First-principles data

LaCoAl₆ [#123] | r2SCAN | unscreened plasma energy of free electrons 4.28 eV | least unscreened plasma energy over polarisations 3.51 eV | lowest plasmon 14.57 eV | sunlight absorbed by an opaque piece 41 % | daylight through a 10 nm film 19 % | width of hyperbolic range 0.00 eV
Mg₆Ni₇Al₁₆ [#225] | r2SCAN | unscreened plasma energy of free electrons 3.25 eV | lowest plasmon 16.17 eV | plasmonic quality −ε1/ε2 at 633 nm 0.21 | sunlight absorbed by an opaque piece 36 % | daylight through a 10 nm film 18 % | mean interband ε2 from 800 to 2500 nm 46
Ca₂PtSb [#11] | r2SCAN+rVV10 | unscreened plasma energy of free electrons 2.74 eV | least unscreened plasma energy over polarisations 1.38 eV | lowest plasmon 12.13 eV | sunlight absorbed by an opaque piece 56 % | daylight through a 10 nm film 30 % | width of hyperbolic range 0.37 eV
Ti3NiRhIrGa3 [P-6] | r2SCAN | unscreened plasma energy of free electrons 1.47 eV | least unscreened plasma energy over polarisations 0.89 eV | lowest plasmon 14.05 eV | sunlight absorbed by an opaque piece 43 % | daylight through a 10 nm film 16 % | width of hyperbolic range 0.00 eV
Pr2Co2I [P63/mmc] | r2SCAN+rVV10 | unscreened plasma energy of free electrons 2.25 eV | least unscreened plasma energy over polarisations 1.55 eV | lowest plasmon 13.83 eV | sunlight absorbed by an opaque piece 54 % | daylight through a 10 nm film 31 % | width of hyperbolic range 0.00 eV
LaIr2SnSb [P4/nmm] | r2SCAN | unscreened plasma energy of free electrons 3.37 eV | least unscreened plasma energy over polarisations 1.79 eV | lowest plasmon 15.75 eV | sunlight absorbed by an opaque piece 48 % | daylight through a 10 nm film 30 % | width of hyperbolic range 0.00 eV
ScHf₂CuAu₂Zn₃ [#38] | r2SCAN | unscreened plasma energy of free electrons 3.56 eV | least unscreened plasma energy over polarisations 1.93 eV | lowest plasmon 13.20 eV | plasmonic quality −ε1/ε2 at 633 nm 0.10 | sunlight absorbed by an opaque piece 42 % | daylight through a 10 nm film 22 %
Mg₄Cu [#87] | r2SCAN | unscreened plasma energy of free electrons 6.83 eV | least unscreened plasma energy over polarisations 6.37 eV | lowest plasmon 11.35 eV | plasmonic quality −ε1/ε2 at 633 nm 2.0 | sunlight absorbed by an opaque piece 15 % | daylight through a 10 nm film 20 %
TmZnAl [#194] | r2SCAN | unscreened plasma energy of free electrons 4.98 eV | least unscreened plasma energy over polarisations 4.81 eV | lowest plasmon 14.22 eV | plasmonic quality −ε1/ε2 at 633 nm 0.44 | sunlight absorbed by an opaque piece 43 % | daylight through a 10 nm film 43 %
MgPtZn2 [Fm-3m] | r2SCAN | unscreened plasma energy of free electrons 8.29 eV | lowest plasmon 2.47 eV | width of clear window above plasmon 0.00 eV | plasmonic quality −ε1/ε2 at 633 nm 4.0 | sunlight absorbed by an opaque piece 23 % | daylight through a 10 nm film 67 %
Zr₂Pt₉In [#123] | r2SCAN | unscreened plasma energy of free electrons 2.85 eV | least unscreened plasma energy over polarisations 2.62 eV | lowest plasmon 12.86 eV | sunlight absorbed by an opaque piece 42 % | daylight through a 10 nm film 11 % | width of hyperbolic range 0.00 eV
In2SnSiP4 [Fmm2] | r2SCAN | unscreened plasma energy of free electrons 1.55 eV | least unscreened plasma energy over polarisations 0.99 eV | lowest plasmon 15.31 eV | interband onset 0.87 eV | sunlight absorbed by an opaque piece 60 % | daylight through a 10 nm film 41 %